Calculated properties

Q: What does r2SCAN give for Ag3Mg4F12 in Im-3?
A: The mean net atomic charge of Ag from Bader analysis is 0.97 e, the mean net atomic charge of Mg from Bader analysis is 1.80 e and the mean net atomic charge of F from Bader analysis is -0.84 e.

Q: What does r2SCAN give for Sr2Cu2Sn3 in Cmcm?
A: The mean net atomic charge of Sr from Bader analysis is 1.35 e, the mean net atomic charge of Cu from Bader analysis is -0.27 e and the mean net atomic charge of Sn from Bader analysis is -0.72 e.

Q: What does r2SCAN+rVV10 give for EuBiSb in Cmcm?
A: The mean net atomic charge of Eu from Bader analysis is 1.28 e, the mean net atomic charge of Bi from Bader analysis is -0.48 e and the mean net atomic charge of Sb from Bader analysis is -0.80 e.

Q: What does r2SCAN+rVV10 give for SnP2O6 (tin(II) metaphosphate) in P2_1/c?
A: The mean net atomic charge of Sn from Bader analysis is 1.59 e, the mean net atomic charge of P from Bader analysis is 3.87 e and the mean net atomic charge of O from Bader analysis is -1.56 e.

Q: What does r2SCAN give for BaHg2Na6 in P4/mmm?
A: The mean net atomic charge of Na from Bader analysis is 0.28 e, the mean net atomic charge of Ba from Bader analysis is 1.22 e and the mean net atomic charge of Hg from Bader analysis is -1.46 e.

Q: What does r2SCAN+rVV10 give for C6H7NO3 in P2_1/m?
A: The mean net atomic charge of C from Bader analysis is 0.53 e, the mean net atomic charge of H from Bader analysis is 0.08 e, the mean net atomic charge of O from Bader analysis is -1.05 e and the mean net atomic charge of N from Bader analysis is -0.58 e.

Task: estimate the r2SCAN result for Hf2Pd9Pt in P4/mmm.
Answer: mean net atomic charge of Hf from Bader analysis 1.85 e, mean net atomic charge of Pd from Bader analysis -0.38 e and mean net atomic charge of Pt from Bader analysis -0.31 e

Q: What does r2SCAN give for CsPdAlF6 in Pnma?
A: The mean net atomic charge of Cs from Bader analysis is 0.95 e, the mean net atomic charge of Pd from Bader analysis is 1.34 e, the mean net atomic charge of Al from Bader analysis is 2.64 e and the mean net atomic charge of F from Bader analysis is -0.82 e.

Q: What does r2SCAN+rVV10 give for Cs3Cu3As2 in R-3m?
A: The mean net atomic charge of Cs from Bader analysis is 0.71 e, the mean net atomic charge of Cu from Bader analysis is -0.04 e and the mean net atomic charge of As from Bader analysis is -1.00 e.

Q: What does r2SCAN+U give for Bi3Cr4GdO12 in Pm?
A: The mean net atomic charge of Gd from Bader analysis is 2.17 e, the mean net atomic charge of Bi from Bader analysis is 1.97 e, the mean net atomic charge of Cr from Bader analysis is 1.86 e and the mean net atomic charge of O from Bader analysis is -1.29 e.

Task: estimate the r2SCAN+rVV10 result for C6H5O2N in P-1.
Answer: mean net atomic charge of C from Bader analysis 0.46 e, mean net atomic charge of H from Bader analysis 0.21 e, mean net atomic charge of O from Bader analysis -1.24 e and mean net atomic charge of N from Bader analysis -1.34 e

Q: What does r2SCAN give for Ba2CmO4 in Pbam?
A: The mean net atomic charge of Ba from Bader analysis is 1.53 e, the ⟨q_Bader⟩(Cm) is 2.22 e and the mean net atomic charge of O from Bader analysis is -1.32 e.

Task: estimate the r2SCAN+U+rVV10 result for CsFeI4 (cesium tetraiodoferrate(III)) in P2_1/c.
Answer: mean net atomic charge of Cs from Bader analysis 0.84 e, mean net atomic charge of Fe from Bader analysis 1.13 e and mean net atomic charge of I from Bader analysis -0.49 e

Task: estimate the r2SCAN result for NbPt8 in I4/mmm.
Answer: mean net atomic charge of Nb from Bader analysis 1.80 e and mean net atomic charge of Pt from Bader analysis -0.22 e

Task: estimate the r2SCAN result for AgIn2Al in R3m.
Answer: mean net atomic charge of Ag from Bader analysis -0.72 e, mean net atomic charge of In from Bader analysis -0.06 e and mean net atomic charge of Al from Bader analysis 0.85 e

Q: What does r2SCAN give for Mg5In4 in I4/mmm?
A: The mean net atomic charge of Mg from Bader analysis is 1.21 e and the mean net atomic charge of In from Bader analysis is -1.51 e.